r2SCAN predicts that ZnCo₄Fe₂Si (P4/nmm) (periodic 2/2 multilayer) has a volume of 11 Å³/atom.
r2SCAN gives Bi₂O₅S (P1) (remark: signs depend on the cell's orientation) a second-harmonic coefficient (d33) of -1.19 pm/V, a second-harmonic coefficient (d14) of -0.60 pm/V, a second-harmonic coefficient (d16) of -0.10 pm/V and a second-harmonic coefficient (d32) of 0.07 pm/V.
r2SCAN with spin–orbit coupling gives MnCu4Ga (Cmmm) a magnetic anisotropy constant of 0.026 MJ/m³, a magnetic anisotropy energy of 0.012 meV per magnetic atom, a magnetic anisotropy field of 0.11 T, a magnetic hardness parameter of 0.29, a bound on the energy product of 42 kJ/m³ and a spin magnetisation of 0.61 T.
WC predicts that Mg2Hg4SSe5 (P3m1) has a volume of 28 Å³/atom.
r2SCAN predicts that Rb2KZn2F7 (I4/mmm) has a field gradient Vzz (Rb) of -0.199 ×10²¹ V/m², a field gradient's asymmetry (Rb) of 0.00, a quadrupole coupling size (Rb) of 0.643 MHz, a highest NQR line (Rb) of 0.322 MHz, a field gradient Vzz (K) of 0.129 ×10²¹ V/m² and a field gradient's asymmetry (K) of 0.00.
LDA gives half-Heusler SnAuSc (F4̄3m) (uniaxially strained by -2% along [001]) (remark: doubtful: the gap is so narrow that the bands may be crossed or inverted) a calculated band gap of 0.1 eV.
r2SCAN with HSE06's shift gives amorphous Al58B23Si19 oxide (remark: a learned potential made the glass) a calculated Tauc gap of 6.417 eV and a refractive index at 633 nm of 1.580.
r2SCAN+U predicts that Ba2Sr2Ni8V7MoO32 (P1) has a density of 4.95 g/cm³ and an energy above competing phases of 22 meV/atom.